At the DFT-r2SCAN level, Ti4GeAsN2 (space group P-6m2) shows a NN Ti–N separation of 2.11 Å, a NN Ti–As separation of 2.58 Å and a NN Ti–Ge separation of 2.71 Å.

According to DFT-r2SCAN, the 193Ir nuclear gamma resonance (NGR) spectrum of TiRuIr2 (space group P4/mmm) has an Ir isomer shift δ (vs. Ir metal) of 1.09 mm/s.

At the HSE06+D3 level, Ge2As2Se5 (space group P-3m1) shows a magnetic moment per atom of 0.00 μB per atom.

At the DFT-r2SCAN level, Nd6Si4S17 (space group P-1) shows a hole mass 15° off the a-axis of 3.8 m_0, a hole effective mass at 15° from [11−1] of 11 m_0 and an effective mass of holes at 21° to the b-axis of 16 m_0.

At the HISS+SOC level, La2SeO5 (space group Aem2) shows a theoretical Eg (direct) of 5.417 eV.

According to DFT-HSE06, Rb2CrI5 (space group Cm) has a magnitude of the largest Cr magnetic moment within atomic spheres of 3.14 Bohr magnetons.

At the r2SCAN+rVV10 shifted to the HSE06 gap level, NdDyH2I4 (space group P-6m2) shows a refractive index for 589 nm light polarised normal to the c axis of 2.42 and a n (E ∥ c, λ = 589 nm) of 2.39.

At the DFT-r2SCAN level, Sr2AgAu4Ge3 (space group P-4m2) shows a C_abs/V of a small sphere in water (400–700 nm) of 21 μm²/μm³ and a C_abs/V of a small sphere in water (700–1350 nm) of 7.6 μm²/μm³.